DFT results

r2SCAN+U run on Cr₂CsO₆Os (#149) (remark: the magnetic order is undecided) finished: total magnetization per formula unit = 3.0 Bohr magnetons
HSE06 run on Ni₃W (#221) (remark: another spin order may be lower) finished: net moment = 2.10 μB/formula unit
r2SCAN+rVV10 run on KSbS2 (C2/c) finished: total spin moment = 0.00 μB per formula unit
r2SCAN+U+rVV10 run on MnO₇SeW (#2) finished: total magnetic moment = 0.00 μB per formula unit
r2SCAN run on Cd₁₂V (#204) (remark: another spin order may be lower) finished: total spin moment per formula unit = 3.11 μB
r2SCAN+rVV10 run on At₆BrIRb₂ (#1) finished: magnetic moment = 0.00 μB per formula unit
r2SCAN run on SrAuO2 (C2/m) finished: magnetic moment = 0.00 μB per formula unit
HSE06 run on CaGeLi₂ (#62) finished: magnetic moment per formula unit = 0.00 μB
LAK run on alpha-IrLi₂O₃ (#12) (remark: in its own antiferromagnetic order) finished: net magnetic moment = 0.00 μB/formula unit
r2SCAN run on MnNaO₂ (#15) finished: total magnetic moment per formula unit = 0.00 μB
PBE run on Ac₂BiPt₂ (#127) finished: total spin moment = 0.00 μB/formula unit
PBEsol run on Fe₄Ni (#12) (remark: other calculations of this phase find no net moment) finished: total magnetic moment = 10.50 μB/formula unit
r2SCAN run on TcSi15C16 (I-43m) (remark: the magnetic order is undecided) finished: magnetic moment per formula unit = 1.03 μB
r2SCAN+D3(BJ) run on CdI₄V (#12) (remark: other calculations of this phase find no net moment) finished: net moment per formula unit = 3.0 μB
r2SCAN run on CCr₂Os₆ (#164) finished: total magnetization per formula unit = 0.00 Bohr magnetons
r2SCAN+rVV10 run on As₃La₄Se (#139) finished: magnetic moment = 0.00 μB/formula unit